DFT results

| Crystal | Theory | Mean field temperature [K] | Curie Weiss temperature [K] | Magnon bandwidth [meV] | Fastest magnon speed [km/s] |
|---|---|---|---|---|---|
| norrishite (K₀.₅Li₀.₅MnSi₂O₆) | r2SCAN+U | 240 | -238 | 13 | 4.6 |